Calculations on a random alloy of HgS0.5Te0.5 (space group P3221) with HSE06 yield a M-point conduction band edge relative to the VBM of 1.65 eV.